Simulation summary

DFT (r2SCAN) gives Y$_3$Cu$_2$Al$_7$ (R-3m) an interband ε2 (0.5 eV) of 41, an interband ε2 (0.75 eV) of 24, an interband ε2 (1 eV) of 24, an interband ε2 (1.25 eV) of 28, an interband ε2 (1.5 eV) of 31 and an interband ε2 (2 eV) of 29.
DFT (r2SCAN) predicts that Ca$_3$ScAl$_8$ (P3m1) has an interband ε2 (0.5 eV) of 107, an interband ε2 (0.75 eV) of 56, an interband ε2 (1 eV) of 32, an interband ε2 (1.25 eV) of 22, an interband ε2 (1.5 eV) of 18 and an interband ε2 (2 eV) of 21.
DFT (r2SCAN) predicts that YMnRh2 (Fm-3m) has an interband ε2 (0.5 eV) of 23, an interband ε2 (0.75 eV) of 38, an interband ε2 (1 eV) of 34, an interband ε2 (1.25 eV) of 28, an interband ε2 (1.5 eV) of 30 and an interband ε2 (2 eV) of 18.
DFT (r2SCAN) gives Sc$_3$Ir$_3$Ge$_2$B (P-62m) an interband ε2 (0.5 eV) of 2.8, an interband ε2 (0.75 eV) of 12, an interband ε2 (1 eV) of 14, an interband ε2 (1.25 eV) of 17, an interband ε2 (1.5 eV) of 17 and an interband ε2 (2 eV) of 16.
DFT (r2SCAN) gives Zr$_3$Rh$_2$PtAl$_3$ (P-62m) an interband ε2 (0.5 eV) of 52, an interband ε2 (0.75 eV) of 19, an interband ε2 (1 eV) of 20, an interband ε2 (1.25 eV) of 28, an interband ε2 (1.5 eV) of 30 and an interband ε2 (2 eV) of 29.
DFT (r2SCAN) gives Sc8P3Te3S (R-3m) an interband ε2 (0.5 eV) of 35, an interband ε2 (0.75 eV) of 17, an interband ε2 (1 eV) of 12, an interband ε2 (1.25 eV) of 9.4, an interband ε2 (1.5 eV) of 8.0 and an interband ε2 (2 eV) of 8.7.
DFT (r2SCAN) predicts that CrMnRuGe (F-43m) has an interband ε2 (3 eV) of 20 and an interband ε2 (5 eV) of 11.
DFT (r2SCAN) predicts that SrAlSn$_2$ (P2$_1$/m) has an interband ε2 (3 eV) of 21 and an interband ε2 (5 eV) of 4.8.